DFT results

Cu3 Mn1 O6 V2 (C2/m)
functional: PBE+U
volume of the conventional unit cell: 288.0 Å³
number of formula units Z: 2
volume per atom: 12.00 Å³

SrCd3S4 (P4/mmm)
functional: PBEsol
volume of the conventional unit cell: 172.5 Å³
number of atoms in the cell: 8

fluorite CdF2 (Fm-3m)
functional: PET-OMat-S (machine-learned potential)
volume of the conventional unit cell: 165.6 Å³
number of atoms in the cell: 12

Ge1 Hf1 O8 Ti2 (Pm)
functional: SevenNet-0 (machine-learned potential)
volume of the conventional unit cell (12 atoms): 212.4 Å³